{"compound": "tetragonal IrGaSn", "space_group": "I4/mmm", "method": "r2SCAN", "shear modulus G [GPa]": 47.3, "Young's modulus E [GPa]": 127, "Poisson ratio": 0.34, "ρ_calc [g cm⁻³]": 10.9, "bulk modulus B [GPa]": 135, "universal anisotropy index (5G_V/G_R + K_V/K_R − 6)": 0.46}
{"compound": "tetragonal MgCd4S5", "space_group": "I-4", "system": "neutral Cd vacancy (V(Cd)), at the Cd-rich extreme", "method": "r2SCAN+rVV10", "energy of formation [eV]": 4.42}
{"compound": "rhombohedral BaSrPtGe", "space_group": "R3m", "method": "r2SCAN+rVV10", "number of 5p electrons per barium atom in filled states": 6.0, "occupied Ba 5p band center relative to the Fermi level [eV]": -14.09, "number of 5d electrons per platinum atom in filled states": 9.2, "occupied Pt 5d band center relative to the Fermi level [eV]": -3.31, "number of 4s electrons per germanium atom in filled states": 1.7, "occupied Ge 4s band center relative to the Fermi level [eV]": -8.47}
{"compound": "NaInGeSe4", "space_group": "I-4", "method": "r2SCAN", "ρ_calc [g cm⁻³]": 4.36, "energy above the lowest-energy combination of other phases [meV atom⁻¹]": 17, "cohesive energy per atom [eV atom⁻¹]": 3.21}